Within GGA-PBEsol, ScTaO₄ (P2₁/c) is found to have a volume of the conventional unit cell of 142.1 Å³, a number of formula units Z of 2 and a volume per atom of 11.84 Å³.

Sc₅Sn₃ (P6₃/mcm) was studied in PBE0, where its volume of the conventional unit cell equals 371.7 Å³ and its number of formula units Z equals 2.

Within PET-OMat-S+D3(BJ) (machine-learned potential), Zn₅Se₄Te (I4̄m2) is found to have a volume of the conventional unit cell of 474.8 Å³ and a number of formula units Z of 2.

Within GGA-PBEsol, SrTeF₆ (C2/m) is found to have a volume of the conventional unit cell (16 atoms) of 358.7 Å³ and a volume per atom of 22.42 Å³.

Within HSE06, RbCu₉HgMnSb₄S₁₃ (C2) is found to have a volume of the conventional unit cell (58 atoms) of 1247 Å³.

zincblende BN was studied in GGA-PBE, where its volume of the conventional unit cell (8 atoms) equals 47.61 Å³.

Pd₃In₄ (C2/m) was studied in PET-OMAD-S (machine-learned potential) (remark: doubtful: it relaxed to a cell whose proportions differ from the given one's by over 8%), where its volume of the conventional unit cell (Z = 2) equals 286.9 Å³ and its volume per atom equals 20.49 Å³.

Within GGA-PBEsol, Rb₃PoF (Pm3̄m) is found to have a volume of the conventional unit cell of 169.6 Å³ and a number of formula units Z of 1.

ordered Cd₀.₅Hg₀.₅O (R3̄m) was studied in PET-OMAD-S+D3(BJ) (machine-learned potential), where its volume of the conventional unit cell (hexagonal axes, 12 atoms) equals 190.1 Å³ and its volume per atom equals 15.84 Å³.

NiAl (P63/mmc) was studied in GGA-PBE, where its volume of the conventional unit cell (4 atoms) equals 50.36 Å³.

GaAl₄BSb₆ (P3m1) was studied in HSEsol, where its volume of the conventional unit cell (12 atoms) equals 321.7 Å³.

SrGaSiH (P3̄m1) was studied in r²SCAN, where its volume of the conventional unit cell (8 atoms) equals 150.7 Å³.

Within r²SCAN+rVV10, Cu5AlO3S (Pca21) is found to have a volume of the conventional unit cell of 931.2 Å³, a number of atoms in the cell of 80 and a volume per atom of 11.64 Å³.

anatase-type ZrO2 (I41/amd) was studied in r²SCAN, where its volume of the conventional unit cell (Z = 4) equals 172.3 Å³ and its volume per atom equals 14.36 Å³.

Within GGA-PBEsol, MgCdTe2 (Cm) is found to have a volume of the conventional unit cell of 1082 Å³ and a number of formula units Z of 8.

ZnGa5Al2 (P-1) was studied in r²SCAN, where its volume of the conventional unit cell equals 134.0 Å³ and its number of formula units Z equals 1.

TaNb₃Mn₂Ru₆ (I4mm) was studied in GGA-PBEsol, where its volume of the conventional unit cell (24 atoms) equals 354.8 Å³.

Pb₂CdSnS₄ (Pmm2) was studied in SevenNet-0 (machine-learned potential), where its volume of the conventional unit cell (Z = 1) equals 199.5 Å³.

Within r²SCAN+rVV10, pyrochlore Ca₂Ir₂O₇ is found to have a volume of the conventional unit cell (88 atoms) of 1049 Å³ and a volume per atom of 11.92 Å³.

Ca₂Al₇GaO₁₄ (P1) was studied in GGA-PBEsol, where its volume of the conventional unit cell equals 301.5 Å³, its number of formula units Z equals 1 and its volume per atom equals 12.56 Å³.

ordered MgSe₀.₂₅Te₀.₇₅ (P3m1) was studied in MACE-MPA-0+D3(BJ) (machine-learned potential), where its volume of the conventional unit cell equals 250.1 Å³ and its number of atoms in the cell equals 8.

Within GGA-PBE, TaCu₅ (R3̄c) is found to have a volume of the conventional unit cell (hexagonal axes, 36 atoms) of 468.9 Å³.

Within GGA-PBEsol, Na2O (Fm-3m) is found to have a volume of the conventional unit cell of 168.4 Å³ and a number of formula units Z of 4.

Within MACE-MPA-0 (machine-learned potential), Na₃Ag₃As₂ (R3̄m) is found to have a volume of the conventional unit cell (hexagonal axes, 24 atoms) of 572.4 Å³.